Calculated properties

Compound  Space group  Theory  Remark  Result
Sc$_{3}$Au$_{2}$Zn$_{9}$  Immm  r²SCAN  -  absorption of a small sphere in water (400 to 700 nm) 22 μm²/μm³; absorption of a small sphere in water (700 to 1350 nm) 3.8 μm²/μm³
CaCd  Pnma  LDA  doubtful: it relaxed to a cell whose proportions differ from the given one's by over 8%  formation energy -0.34 eV/atom